Calculated properties

AlBiS (aluminum bismuth sulfide) [Cmc2$_1$, #36] by PBEsol -> unit cell volume (12 atoms) 321.4 Å³
Ba2 Ge1 O6 Zr1 [I4/mmm, #139] by rigid-ion Morse (force field) -> unit cell volume 264.7 Å³, number of formula units Z 2
TaNb$_2$Sb (tantalum niobium antimonide) [Ama2, #40] by MACE-MPA-0 (machine-learned potential) -> conventional cell volume 299.0 Å³, number of formula units Z 4, volume per atom 18.69 Å³
La3 P1 S2 [C2/m, #12] by PET-OMAD-S (machine-learned potential) -> cell volume (12 atoms) 303.3 Å³
YSc$_2$GaN$_4$ (yttrium scandium gallium nitride) [Cm, #8] by PET-OMat-S+D3(BJ) (machine-learned potential) -> unit-cell volume (Z = 2) 187.9 Å³
YAu$_2$In$_2$ intermetallic [I4/mmm, #139] by r2SCAN -> volume of the unit cell (10 atoms) 226.8 Å³
As2 Br2 S1 Se1 [Pm, #6] by r2SCAN+D3(BJ) -> unit cell volume (6 atoms) 156.4 Å³
As1 B5 P3 Sb1 [R3m, #160] by PBEsol -> unit cell volume (hexagonal axes) 394.5 Å³, number of atoms in the cell 30, volume per atom 13.15 Å³
CsTiCl3 [P63/mmc] by PBE -> unit cell volume (Z = 2) 286.0 Å³
CsSrVO$_4$ (cesium strontium vanadium oxide) [P2$_1$2$_1$2$_1$, #19] by PBE+U -> conventional cell volume 531.2 Å³, number of formula units Z 4
diamond-cubic Ge [Fd-3m] by PBE -> unit cell volume (8 atoms) 190.8 Å³
Cs1 Cu1 Np1 Po3 [Cmcm, #63] by r2SCAN+rVV10 -> volume of the unit cell 883.0 Å³, number of formula units Z 4
FePt$_3$ intermetallic [I4/mmm, #139] by SevenNet-l3i5 (machine-learned potential) -> unit-cell volume 117.4 Å³, number of formula units Z 2
Ca$_4$Ni$_4$Al intermetallic [C2/m, #12] by SevenNet-0 (machine-learned potential) -> volume of the unit cell (Z = 2) 372.3 Å³
TiPtPd$_2$ intermetallic [P4/mmm, #123] by r2SCAN -> unit-cell volume (4 atoms) 59.38 Å³, volume per atom 14.84 Å³
Br1 O2 Sb1 [P4/mmm, #123] by MACE-MPA-0 (machine-learned potential) -> conventional cell volume (4 atoms) 83.44 Å³
H-form phosphoric anhydride by r2SCAN+D4 -> unit cell volume (hexagonal axes) 1160 Å³, number of formula units Z 6
Sc2VO5 [P1] by r2SCAN+U -> cell volume (Z = 5) 440.8 Å³
Rh2Ni [C2/m] by PBEsol -> volume of the unit cell 151.1 Å³, number of formula units Z 4
Ru$_7$Rh$_3$ intermetallic [P3m1, #156] by PET-MAD-S 1.6 (machine-learned potential) -> cell volume 135.8 Å³, number of atoms in the cell 10
BaCa$_4$Mg intermetallic [P4/mmm, #123] by PBEsol -> unit cell volume (6 atoms) 240.9 Å³, volume per atom 40.16 Å³
Mg3 S2 Se1 [Immm, #71] by r2SCAN -> cell volume V (Z = 2) 222.8 Å³
TlCuZrS$_3$ (thallium copper zirconium sulfide) [Cmcm, #63] by r2SCAN -> unit cell volume (24 atoms) 520.8 Å³
WMoS$_4$ (tungsten molybdenum sulfide) [P-3m1, #164] by SevenNet-0+D3(BJ) (machine-learned potential) -> unit cell volume 206.1 Å³, number of formula units Z 2